Cr4GaNiSe8 (F-43m) | DFT (r2SCAN) | S_vib at 50 K: 38 J/(mol K) | S_vib at 100 K: 137 J/(mol K) | S_vib at 200 K: 316 J/(mol K) | S_vib at 298 K: 442 J/(mol K) | S_vib at 600 K: 678 J/(mol K) | S_vib at 1000 K: 854 J/(mol K)
TiHfCa2Sb4 (P2/m) | PBEsol+DMFT | electronic specific-heat coefficient γ: 5.544 mJ/(mol K²)
IrSr3 (Cmcm) | r2SCAN+rVV10 | E above hull: 39 meV/atom | cohesion energy: 3.50 eV atom⁻¹ | DOS at the Fermi level: 0.58 per eV per atom | bare electronic specific heat coefficient γ: 5.48 mJ/(mol K²) | density: 5.28 g/cm3 | SOC-corrected formation energy: -0.112 eV atom⁻¹
Cu2Y (Imma) | r2SCAN, quasi-harmonic to first order, at constant pressure, with the electrons' part, if any | Cp(300 K) from r2SCAN: 75.3 J/(mol K)
La5P4F (I4) | r2SCAN+rVV10 | E above hull: 24 meV/atom | cohesion energy: 5.67 eV atom⁻¹ | DOS at the Fermi level: 0.33 per eV per atom | bare electronic specific heat coefficient γ: 7.9 mJ/(mol K²) | density: 5.31 g/cm3
LaMn3Ga4O12 (Im-3) | r2SCAN+U | S_vib at 50 K: 14 J/(mol K) | S_vib at 100 K: 74 J/(mol K) | S_vib at 200 K: 220 J/(mol K) | S_vib at 298 K: 356 J/(mol K) | S_vib at 600 K: 654 J/(mol K) | S_vib at 1000 K: 896 J/(mol K)
VTiGe (P4/nmm) | DFT (r2SCAN) | E above hull: 0.0 meV/atom | cohesion energy: 5.05 eV atom⁻¹ | DOS at the Fermi level: 0.55 per eV per atom | bare electronic specific heat coefficient γ: 3.87 mJ/(mol K²) | density: 6.32 g/cm3
IrMn3 (P4/mmm) | DFT (r2SCAN) | E above hull: 0.0 meV/atom | cohesion energy: 4.57 eV atom⁻¹ | DOS at the Fermi level: 0.37 per eV per atom | bare electronic specific heat coefficient γ: 3.52 mJ/(mol K²) | density: 10.67 g/cm3 | SOC-corrected formation energy: -0.359 eV atom⁻¹ [observed: IrMn3 (L12 (AuCu3 type), Pm-3m): density 11070 kg/m³]
MnMoO3(SeO3)·H2O (P-1) | r2SCAN+U | S_vib at 50 K: 20 J/(mol K) | S_vib at 100 K: 66 J/(mol K) | S_vib at 200 K: 154 J/(mol K) | S_vib at 298 K: 227 J/(mol K) | S_vib at 600 K: 388 J/(mol K) | S_vib at 1000 K: 523 J/(mol K)
Ni2BiTe3 (C2/m) | r2SCAN+rVV10 | E above hull: 0.0 meV/atom | cohesion energy: 3.54 eV atom⁻¹ | DOS at the Fermi level: 0.35 per eV per atom | bare electronic specific heat coefficient γ: 4.98 mJ/(mol K²) | density: 8.38 g/cm3 | SOC-corrected formation energy: -0.216 eV atom⁻¹
Cr2Tl3SbSe6 (C2/m) | r2SCAN+rVV10 | E above hull: 20 meV/atom | cohesion energy: 3.39 eV atom⁻¹ | DOS at the Fermi level: 0.08 per eV per atom | bare electronic specific heat coefficient γ: 2.3 mJ/(mol K²) | density: 7.37 g/cm3 | SOC-corrected formation energy: -0.557 eV atom⁻¹
niobium gallium carbide (Nb2GaC) (R-3m) | PBEsol+DMFT | electronic specific-heat coefficient γ: 4.696 mJ/(mol K²)
Zr2V3Ir (R-3m) | PBEsol+DMFT | electronic specific-heat coefficient γ: 8.652 mJ/(mol K²)
WVHf (Cmcm), double counting: fixed, bands: pbesol, kelvin: 600 | PBEsol+DMFT at 600 K with a fixed double counting | smaller of the magnetic-ion shares of the valence and conduction band edge states in DMFT, taken as 0 when no gap exists or a wide band sets it: 0.00 % | electronic heat capacity coefficient by DMFT: 8.82 mJ/(mol K²)
Cr2RhIr (Pmmm) | DFT (r2SCAN) | cohesion energy: 5.08 eV atom⁻¹ | DOS at the Fermi level: 1.15 per eV per atom | bare electronic specific heat coefficient γ: 10.84 mJ/(mol K²) | density: 12.17 g/cm3 | SOC-corrected formation energy: -0.197 eV atom⁻¹
Ga5Al (P21/m) | DFT (r2SCAN) | E above hull: 89 meV/atom | cohesion energy: 2.88 eV atom⁻¹ | DOS at the Fermi level: 0.32 per eV per atom | bare electronic specific heat coefficient γ: 4.50 mJ/(mol K²) | density: 5.79 g/cm3
CuPd3Y2Ge4 (P-4m2) | DFT (r2SCAN) | E above hull: 42 meV/atom | cohesion energy: 4.72 eV atom⁻¹ | DOS at the Fermi level: 0.39 per eV per atom | bare electronic specific heat coefficient γ: 9.2 mJ/(mol K²) | density: 7.85 g/cm3
amorphous Co64Zr17B12Fe7 | DFT (r2SCAN) (remark: a learned potential made the glass) | vibrational entropy (300 K): 3.46 k_B per atom | zero-point energy (ZPE): 40.9 meV/atom
GaMn2Ge (I4mm) | DFT (r2SCAN) | S_vib at 50 K: 10.8 J/(mol K) | S_vib at 100 K: 42.0 J/(mol K) | S_vib at 200 K: 95.6 J/(mol K) | S_vib at 298 K: 132.4 J/(mol K) | S_vib at 600 K: 200.0 J/(mol K) | S_vib at 1000 K: 250.4 J/(mol K)
Fe16Zr6Si7 (I4/mmm) | DFT (r2SCAN) | E above hull: 66 meV/atom | cohesion energy: 5.29 eV atom⁻¹ | DOS at the Fermi level: 0.78 per eV per atom | bare electronic specific heat coefficient γ: 53.7 mJ/(mol K²) | density: 6.88 g/cm3
Mg4BaSi3 (P4/mmm) | DFT (r2SCAN) | E above hull: 0.0 meV/atom | cohesion energy: 3.20 eV atom⁻¹ | DOS at the Fermi level: 0.11 per eV per atom | bare electronic specific heat coefficient γ: 2.00 mJ/(mol K²) | density: 2.90 g/cm3
CuCo3 (Imm2) | PBEsol+DMFT | electronic specific-heat coefficient γ: 70.36 mJ/(mol K²)
InZn3Au4 (Pmma) | DFT (r2SCAN) | E above hull: 67 meV/atom | cohesion energy: 2.74 eV atom⁻¹ | DOS at the Fermi level: 0.22 per eV per atom | bare electronic specific heat coefficient γ: 4.16 mJ/(mol K²) | density: 13.63 g/cm3 | SOC-corrected formation energy: -0.182 eV atom⁻¹
Ga12IrCa2 (P4/mmm) | DFT (r2SCAN) | E above hull: 17 meV/atom | cohesion energy: 3.40 eV atom⁻¹ | DOS at the Fermi level: 0.29 per eV per atom | bare electronic specific heat coefficient γ: 10.1 mJ/(mol K²) | density: 6.39 g/cm3 | SOC-corrected formation energy: -0.375 eV atom⁻¹